Calculated properties

Y2O2(CO3) (space group Ama2, No. 40) by r2SCAN meta-GGA -> mean Bader basin volume V_Bader of Y 12.4 Å^3, mean Bader basin volume V_Bader of C 3.3 Å^3, mean Bader basin volume V_Bader of O 13.8 Å^3